| Compound | Space group | System | Functional | Remark | Result |
|---|---|---|---|---|---|
| Ca2V(HPO4)2(PO4)·H2O | C2/c | - | r²SCAN+U | - | mean-field estimate of the ordering temperature 3.7 K; TCW 3.7 K; magnon energy bandwidth 1.9 meV |
| AlNbTi4 | Cmcm | - | r2SCAN | - | EFG Vzz (Nb) 1.19 ×10²¹ V/m²; electric field gradient asymmetry η at the niobium nucleus 0.32; magnitude of the Nb quadrupole coupling constant 9.18 MHz; maximum niobium nuclear quadrupole resonance (NQR) frequency 1.52 MHz; EFG Vzz (Al) -1.15 ×10²¹ V/m²; electric field gradient asymmetry η at the aluminum nucleus 0.27 |
| Ce2HfVN5 | Cmc21 | - | r2SCAN | - | average Ce Bader charge 1.94 e; average Hf Bader charge 2.31 e; average V Bader charge 1.85 e; average N Bader charge -1.61 e |
| CaHMn3NaO15Si5 | P-1 | - | r²SCAN+U | - | manganese 3d occupation number per atom 5.2; occupied Mn 3d band centre relative to the VBM -2.20 eV; hydrogen 1s occupation number per atom 0.4; occupied H 1s band centre relative to the VBM -8.38 eV; silicon 3p occupation number per atom 0.9; occupied Si 3p band centre relative to the VBM -6.01 eV |
| TiAl (101) [P4/mmm] on a SnNb2O6 (100) [C2/c] substrate | - | - | r²SCAN+rVV10 with HSE06 band edges | this method failed a lab check: a barrier's change between two metals on one substrate | Schottky barrier to the conduction band 0.407 eV; Schottky barrier to the valence band 2.07 eV |
| BeGeP2 | I-42d | - | r2SCAN | signs depend on the cell's orientation | ionic contribution to the clamped EO tensor element r63 0.22 pm/V; ionic contribution to the clamped EO tensor element r41 0.32 pm/V |
| scheelite-type YVO4 | I41/a | -3% uniaxial strain along [001] | TM | doubtful | mh* (harmonic average over directions) 2.282 mₑ |
| MoS2 (0001) [P6_3/mmc]/SnSe (100) [Pnma] interface | - | - | r²SCAN+rVV10 | - | work of separation per unit area 0.363 J m-2; shortest interatomic distance across the interface 3.38 Å; potential step due to the interface dipole 0.172 eV |